DFT results

Crystal; Symmetry; Method; Remark; Total spin moment per formula unit [μB]
CoNiPtSc3; I4/mmm, tetragonal; PBEsol; -; 0.44
AlFeGaRh3; I4/mmm, tetragonal; PBEsol; another spin order may be lower; 4.10
Lu2PbSe4; P2/m, monoclinic; r2SCAN+rVV10; -; 0.00
EuNi2Si2; I4/mmm, tetragonal; r2SCAN; -; 0.00
AlDy; Pm-3m, cubic; r2SCAN; 4f moments left out; 0.00
Fe2B2O5; P-1; BLYP; in its own antiferromagnetic order; 0.00
Br6CsRb; P2_1, monoclinic; r2SCAN; -; 0.00
Ba2O4V; I4/mmm, tetragonal; PBEsol+SOC; other calculations of this phase find no net moment; 0.78